{"formula": "Ti4GeN2", "sg": "Cmcm", "xc": "r2SCAN", "total magnetic moment per atom [μB/atom]": 0.0}
{"formula": "InAsTe3", "sg": "C2/m", "xc": "r2SCAN", "total magnetic moment per atom [μB/atom]": 0.0}
{"formula": "CsBa6Zr7O21", "sg": "P2/m", "xc": "r2SCAN", "remark": "the magnetic order is undecided", "total magnetic moment per atom [μB/atom]": 0.0}
{"formula": "MgAl2SiN4", "sg": "Pmn21", "xc": "r2SCAN", "total magnetic moment per atom [μB/atom]": 0.0}
{"formula": "NiPd6In", "sg": "P4/mmm", "xc": "r2SCAN", "total magnetic moment per atom [μB/atom]": 0.2}
{"formula": "Co5Ni", "sg": "Cmmm", "case": "+1.6% uniaxial strain along [100]", "xc": "PBEsol", "total magnetic moment per atom [μB/atom]": 1.5}
{"formula": "Co4Pt", "sg": "I4/m", "xc": "WC", "total magnetic moment per atom [μB/atom]": 1.4}
{"formula": "Ag2TcBr6", "sg": "R-3", "xc": "r2SCAN+rVV10", "total magnetic moment per atom [μB/atom]": 0.0}
{"formula": "MoRuCoAl", "sg": "Pmmm", "case": "on the lattice of TaRuCoAl", "xc": "PBEsol+SOC", "total magnetic moment per atom [μB/atom]": 0.4}
{"formula": "Na2TcN", "sg": "Immm", "xc": "r2SCAN", "total magnetic moment per atom [μB/atom]": 0.0}
{"formula": "Mn4Fe2Ga3", "sg": "P-3m1", "xc": "r2SCAN", "total magnetic moment per atom [μB/atom]": 2.1}
{"formula": "Sc3NiAl3Ge2", "sg": "P-62m", "xc": "r2SCAN", "total magnetic moment per atom [μB/atom]": 0.0}
{"formula": "CuH2C10O4F12", "sg": "P-1", "xc": "r2SCAN+rVV10", "total magnetic moment per atom [μB/atom]": 0.0}
{"formula": "TlPbMn2SeBr5", "sg": "Amm2", "xc": "r2SCAN+U+rVV10", "total magnetic moment per atom [μB/atom]": 0.0}
{"formula": "Eu2FeH6", "sg": "Fm-3m", "case": "+1% biaxial strain in the (001) plane, other dimensions held", "xc": "N12", "total magnetic moment per atom [μB/atom]": 1.6}
{"formula": "fcc iridium", "xc": "revTPSS", "total magnetic moment per atom [μB/atom]": 0.0}
{"formula": "Ba3Sr", "sg": "P2/m", "xc": "r2SCAN", "total magnetic moment per atom [μB/atom]": 0.0}
{"formula": "CsCaCuF6", "sg": "Imma", "xc": "r2SCAN", "total magnetic moment per atom [μB/atom]": 0.0}
{"formula": "CuCrGeS4", "sg": "Imma", "xc": "r2SCAN", "total magnetic moment per atom [μB/atom]": 0.0}
{"formula": "HfV2Ni9", "sg": "P4/mmm", "xc": "r2SCAN", "total magnetic moment per atom [μB/atom]": 0.0}
{"formula": "YAsO3", "sg": "Pna21", "xc": "r2SCAN+rVV10", "total magnetic moment per atom [μB/atom]": 0.0}
{"formula": "CsPt4Ge3", "sg": "P4/mmm", "xc": "r2SCAN+rVV10", "total magnetic moment per atom [μB/atom]": 0.0}
{"formula": "Ce4UN5", "sg": "I4/mmm", "xc": "r2SCAN", "total magnetic moment per atom [μB/atom]": 0.1}
{"formula": "MgZnPbMnO6", "sg": "R3", "xc": "B1WC", "total magnetic moment per atom [μB/atom]": 0.3}